Computed values

HSE06 with spin–orbit coupling predicts that p-type conduction in tetragonal AgCd2GaSe4 (I-42m) has a thermoelectric power at 900 K and a carrier density of 1e+18 cm⁻³ of 687 μV K⁻¹, a thermoelectric power at 900 K and a carrier density of 1e+19 cm⁻³ of 489 μV K⁻¹, a thermoelectric power at 900 K and a carrier density of 1e+20 cm⁻³ of 298 μV K⁻¹ and a thermoelectric power at 900 K and a carrier density of 1e+21 cm⁻³ of 138 μV K⁻¹.
HSE06 with spin–orbit coupling predicts that negative charge carriers (e⁻) in triclinic Rh(SO4)F (P-1) has a thermoelectric power at 900 K and a carrier density of 1e+18 cm⁻³ of -823 μV K⁻¹, a thermoelectric power at 900 K and a carrier density of 1e+19 cm⁻³ of -624 μV K⁻¹, a thermoelectric power at 900 K and a carrier density of 1e+20 cm⁻³ of -426 μV K⁻¹ and a thermoelectric power at 900 K and a carrier density of 1e+21 cm⁻³ of -228 μV K⁻¹.
r2SCAN with spin–orbit coupling gives p-type conduction in defect chalcopyrite cadmium indium telluride (I-4) a thermoelectric power at 900 K and a carrier density of 1e+18 cm⁻³ of 631 μV K⁻¹, a thermoelectric power at 900 K and a carrier density of 1e+19 cm⁻³ of 438 μV K⁻¹, a thermoelectric power at 900 K and a carrier density of 1e+20 cm⁻³ of 251 μV K⁻¹ and a thermoelectric power at 900 K and a carrier density of 1e+21 cm⁻³ of 97 μV K⁻¹.
HSE06 with spin–orbit coupling predicts that p-type conduction in monoclinic rhenium dioxide trifluoride (ReO2F3) (P21/c) (remark: The holes are so heavy that they may hop rather than move in bands, which the calculation assumes) has a thermoelectric power at 900 K and a carrier density of 1e+18 cm⁻³ of 885 μV K⁻¹, a thermoelectric power at 900 K and a carrier density of 1e+19 cm⁻³ of 687 μV K⁻¹, a thermoelectric power at 900 K and a carrier density of 1e+20 cm⁻³ of 488 μV K⁻¹ and a thermoelectric power at 900 K and a carrier density of 1e+21 cm⁻³ of 288 μV K⁻¹.
HSE06 with spin–orbit coupling predicts that p-type conduction in cubic YRh3C (Pm-3m) has a thermoelectric power at 900 K and a carrier density of 1e+18 cm⁻³ of -13 μV K⁻¹, a thermoelectric power at 900 K and a carrier density of 1e+19 cm⁻³ of -12 μV K⁻¹, a thermoelectric power at 900 K and a carrier density of 1e+20 cm⁻³ of -9 μV K⁻¹ and a thermoelectric power at 900 K and a carrier density of 1e+21 cm⁻³ of 48 μV K⁻¹.
r2SCAN with spin–orbit coupling predicts that p-type conduction in tetragonal Ag2CdGeS4 (I-42m) (remark: The undoped crystal's own electrons and holes change the coefficient by 10 μV/K or more up to 10¹⁸ per cm³ at 900 K, and the second set's often at heavier doping and lower temperature too. Those values hang on the gap, and on giving electrons and holes the same relaxation time. r2SCAN usually makes a gap too narrow. HSE06 gives these bands a gap of 1.63 eV) has a thermoelectric power at 900 K and a carrier density of 1e+18 cm⁻³ of 458 μV K⁻¹, a thermoelectric power at 900 K and a carrier density of 1e+19 cm⁻³ of 574 μV K⁻¹, a thermoelectric power at 900 K and a carrier density of 1e+20 cm⁻³ of 381 μV K⁻¹ and a thermoelectric power at 900 K and a carrier density of 1e+21 cm⁻³ of 192 μV K⁻¹.
HSE06 with spin–orbit coupling gives p-type conduction in orthorhombic vanadium pentoxide (V2O5) (Fdd2) (remark: The holes are so heavy that they may hop rather than move in bands, which the calculation assumes) a thermoelectric power at 900 K and a carrier density of 1e+18 cm⁻³ of 863 μV K⁻¹, a thermoelectric power at 900 K and a carrier density of 1e+19 cm⁻³ of 664 μV K⁻¹, a thermoelectric power at 900 K and a carrier density of 1e+20 cm⁻³ of 466 μV K⁻¹ and a thermoelectric power at 900 K and a carrier density of 1e+21 cm⁻³ of 266 μV K⁻¹.
HSE06 with spin–orbit coupling gives negative charge carriers (e⁻) in rhombohedral Y3In3ZrSe8 (R-3m) a thermoelectric power at 900 K and a carrier density of 1e+18 cm⁻³ of 118 μV K⁻¹, a thermoelectric power at 900 K and a carrier density of 1e+19 cm⁻³ of -270 μV K⁻¹, a thermoelectric power at 900 K and a carrier density of 1e+20 cm⁻³ of -243 μV K⁻¹ and a thermoelectric power at 900 K and a carrier density of 1e+21 cm⁻³ of -106 μV K⁻¹.